With PBEsol, we obtain for Hf4RhGa (P4/mmm) a resistivity times mean free path, ρλ (along c) of 27.79 10⁻¹⁶ Ω m².

With PBEsol, we obtain for hcp Al (P6₃/mmc) a resistivity times mean free path, ρλ (along c) of 4.303 10⁻¹⁶ Ω m².

Calculations on CuInSn (P4/nmm) with r2SCAN yield a resistivity times mean free path, ρλ (along c) of 11.43 10⁻¹⁶ Ω m².